At the r2SCAN+rVV10 level, CuAgBi [P6<sub>3</sub>/mmc] shows a unit-cell volume (6 atoms) of 116.0 Å³.